First-principles data

formula  space group  theory  result
ScZn2Al  Cmcm  r2SCAN  mean atomic volume 16.4 Å^3/atom
orthorhombic Rh₂Sn  #62  r2SCAN  first moment of the normalized rhodium partial phonon density of states 145 cm⁻¹; first moment of the normalized tin partial phonon density of states 152 cm⁻¹
hexagonal Hf₂RuAl₃  #194  HSE06  bulk modulus B_0 155 GPa
rhombohedral CaIn₂TiO₆  #146  r2SCAN  single-crystal elastic constant C15 12.0 GPa